ordered Hf0.5Ti0.5WO4 in Cm | PET-OMAD-S+D3(BJ) (machine-learned potential) | unit-cell volume: 302.6 Å³ | number of atoms in the cell: 24 | volume per atom: 12.61 Å³
Hf2Hg2O in P-3m1 | r²SCAN | volume of the conventional unit cell: 88.50 Å³ | number of atoms in the cell: 5
K2SnTa6Br18 in R-3 | r²SCAN+rVV10 | volume of the unit cell (hexagonal axes): 2212 Å³ | number of formula units Z: 3
K2AgAuCl5F in Fmm2 | GGA-PBEsol | cell volume (Z = 4): 1008 Å³
La4NiO8 in Cmmm | r²SCAN | cell volume V (26 atoms): 358.5 Å³ | volume per atom: 13.79 Å³
Mo2GaB2 in Cmmm | r²SCAN | unit cell volume: 110.6 Å³ | number of formula units Z: 2
GaBiCl6 in P312 | vdW-DF | cell volume V: 228.2 Å³ | number of formula units Z: 1
Nb3Te4 in P63/m | PET-OMAD-S (machine-learned potential) | conventional cell volume: 354.5 Å³ | number of atoms in the cell: 14 | volume per atom: 25.32 Å³
BeZnO2 in I-42d | PET-OMAD-S (machine-learned potential) | unit-cell volume (Z = 4): 143.6 Å³ | volume per atom: 8.974 Å³
CuAu-ordered Ga0.5Al0.5As | PBEsol+D3(BJ) | volume of the conventional unit cell (4 atoms): 88.72 Å³
chalcopyrite copper indium sulfide in I-42d | HSE06 | unit cell volume: 344.8 Å³ | number of formula units Z: 4
alpha-tantalum hemicarbide in P-3m1 | r²SCAN | unit cell volume: 41.40 Å³ | number of atoms in the cell: 3 | volume per atom: 13.80 Å³
AcRh in Pm-3m | r²SCAN+rVV10 | unit cell volume (Z = 1): 49.86 Å³
HfMn in Pm-3m | MACE-MPA-0 (machine-learned potential) | cell volume (Z = 1): 31.92 Å³
WSeS in P-3m1 | PET-OMat-S+D3(BJ) (machine-learned potential) | cell volume V (Z = 2): 112.8 Å³
C14H15IO4S in P-1 | r²SCAN+rVV10 | unit cell volume: 717.5 Å³ | number of formula units Z: 2
Ti2NiB2 in P4/mbm | r²SCAN | unit cell volume (10 atoms): 103.4 Å³ | volume per atom: 10.34 Å³
Bi8Te3 in R-3m | r²SCAN+rVV10 | conventional cell volume (hexagonal axes, 33 atoms): 1157 Å³ | volume per atom: 35.05 Å³
CoRhAl2 in P4/mmm | GGA-PBEsol | unit cell volume: 49.13 Å³ | number of formula units Z: 1
Co2ZrSi2 in I4/mmm | PET-OMat-S (machine-learned potential) | conventional cell volume (Z = 2): 135.6 Å³ | volume per atom: 13.56 Å³
BaPtZn in P-6m2 | GGA-PBEsol | unit cell volume (Z = 1): 75.26 Å³
MgCd2Zn3Se6 in P31m | PET-OMAD-S+D3(BJ) (machine-learned potential) | conventional cell volume (12 atoms): 288.4 Å³
Sn2TeSe6 in C2/m | r²SCAN+rVV10 | cell volume V (18 atoms): 486.6 Å³ | volume per atom: 27.03 Å³
LaYPd2In4 in Amm2 | GGA-PBEsol | volume of the unit cell: 355.8 Å³ | number of atoms in the cell: 16